Calculated properties

| compound | theory | remark | result |
|---|---|---|---|
| monolayer SnS on W(110) | r2SCAN+rVV10 | the sheet didn't stay whole | rigid work of separation 3.88 J/m2; contact work function 5.09 eV; vacuum level shift on adding the 2D layer -0.693 eV |
| 1L GaTe in contact with Bi(0001) | r2SCAN+rVV10 | - | rigid work of separation 0.237 J/m2; interface distance d 3.53 Å; contact work function 4.197 eV; vacuum level shift on adding the 2D layer -0.214 eV |